DFT results

Ca1 Mn1 O8 P2 (C2/m); r²SCAN+U; net moment per magnetic atom with spins free to turn 0.00 μB